First-principles data

[DFT (r2SCAN)] Ac3ThBi4 (No. 12): density ρ = 9.32 g/cc, energy relative to the most stable decomposition products = -5 meV atom⁻¹, atomization energy per atom = 4.37 eV/atom, electronic DOS g(EF) = 0.32 per eV per atom
[DFT (r2SCAN)] Li2PbZnO4 (No. 10): valence-band separation Ev1 − Ev2 = 0.13 eV
[DFT (r2SCAN)] Ni9Ge (No. 123): bulk modulus B = 216 GPa
[r2SCAN+rVV10] C14H8O2N2Br2 (No. 2): me* (5° from [100]) = 1.7 mₑ, me* at 12° from b = 6.4 mₑ, electron effective mass along a direction 8° from the reciprocal axis c* = 17 mₑ
[DFT (r2SCAN)] CsRbBr2 (No. 123): minimum optical phonon frequency ω_min at the Γ point (imaginary modes negative) = 46.03 cm^-1, κl,avg (300 K) = 0.738 W/(m K), lattice thermal conductivity perpendicular to the c axis at 300 K = 0.760 W/(m K), lattice thermal conductivity in the c direction at 300 K = 0.694 W/(m K), mean phonon thermal conductivity κph at 300 K, excluding phonon-isotope scattering = 0.739 W/(m K)
[r2SCAN with HSE06 band edges] SrY2S4 (Pnma), Zr on Y's site, site 4c at 0.08 0.25 0.9, in the growth that favours it most (remark: further charges may be stable): formation energy for EF in the middle of the band gap = -0.59 eV
[r2SCAN+U] Cu3V4O12 (No. 204): interband ε2 at 3 eV = 9.0, interband ε2 at 5 eV = 5.0
[DFT-LDA] Au (Im-3m), Ge substituting for Au, 1 in 32: average DOS within approximately ±0.4 eV of the Fermi level = 0.295 states/eV per atom
[DFT (PBEsol)] V2C (No. 62): optical constant n at 193 nm = 1.605
[DFT (r2SCAN)] Rh2Ti3Se7S (No. 8): average volume per atom = 21 Å³/atom
[r2SCAN+SOC] LiTlHfCl6 (No. 163): spin splitting of the valence band = 0.00 meV, valence-band spin-splitting coefficient α = 0.00 eV Å, magnitude of the conduction-band spin splitting = 0.00 meV, linear spin-splitting coefficient of the conduction band = 0.00 eV Å
[r2SCAN+rVV10] beta-K2Te2 (No. 194): formation energy per atom = -1.0 eV/atom
[r2SCAN+SOC] MgInGaTe4 (I-4), holes: S at carrier concentration 1e+18 cm⁻³ and T = 600 K = 588 μV K⁻¹, S at carrier concentration 1e+19 cm⁻³ and T = 600 K = 391 μV K⁻¹, S at carrier concentration 1e+20 cm⁻³ and T = 600 K = 204 μV K⁻¹, S at carrier concentration 1e+21 cm⁻³ and T = 600 K = 75 μV K⁻¹
[DFT (r2SCAN)] Ac2NiN (Cmcm): density ρ = 9.50 g/cc, energy relative to the most stable decomposition products = 32 meV atom⁻¹, atomization energy per atom = 4.85 eV/atom, electronic DOS g(EF) = 0.49 per eV per atom
[hybrid DFT (HSE06)] ZnS (No. 186), +2.25% uniaxial deformation along [1-100]: calculated VBM–CBM gap = 3.3 eV; vs experimental value: unstrained ZnS (β, F-43m): band gap = 3.6 eV (0 K)
[DFT (r2SCAN)] NiRuTe4 (No. 2): density ρ = 7.48 g/cc, atomization energy per atom = 3.56 eV/atom, electronic DOS g(EF) = 0.351 per eV per atom